Simulation summary

crystal  space group  theory  result
gallium(II) sulfide  I4/mcm, #140  LDA  cell volume V (16 atoms) 307.8 Å³; volume per atom 19.24 Å³
Hg4Mg2Se3Te3  P1, #1  PBEsol  cell volume V 371.2 Å³; number of atoms in the cell 12
CdSe2Te3Zn4  R3m, #160  r²SCAN+D4  cell volume V (hexagonal axes) 811.5 Å³; number of atoms in the cell 30; volume per atom 27.05 Å³
MgZn3Se4  Pm  vdW-DF3-opt1  cell volume V 184.7 Å³; number of atoms in the cell 8; volume per atom 23.09 Å³